When cubic Ba2ErSbO6 in Fm-3m is calculated with r2SCAN, the highest nuclear quadrupole resonance frequency of oxygen is 1.24 MHz.
When cubic C14H24Cl12MnN8Nb6 in Fm-3m is calculated with r2SCAN+rVV10, the highest nuclear quadrupole resonance frequency of chlorine is 8.21 MHz.
We ran r2SCAN+U+rVV10 on trigonal RbPbMn2I8 in P-3 and found that its highest nuclear quadrupole resonance frequency of manganese is 0.990 MHz.
We ran r2SCAN+rVV10 on tetragonal GaSnBi2 in P4/mmm and found that its highest nuclear quadrupole resonance frequency of bismuth is 26.4 MHz.
We ran r2SCAN on double perovskite LiBa2IO6 and found that its highest nuclear quadrupole resonance frequency of oxygen is 2.58 MHz.
When cubic Fe4BiSb12 in Im-3 is calculated with r2SCAN, the highest nuclear quadrupole resonance frequency of antimony is 73.0 MHz.